Calculated properties

We ran mBEEF on AcOPZn (#129) and found that its electron effective mass is 0.25 m_e.
When Na2PbF4 (Fd-3m) is calculated with r²SCAN, the electron effective mass is 1.60 m_e.
We ran r2SCAN+rVV10 on CuIP₄Se₄ (#64) and found that its electron effective mass is 1.60 m_e.
We ran r2SCAN+U on BaGaWO5 (C2/c) and found that its electron effective mass is 2.80 m_e.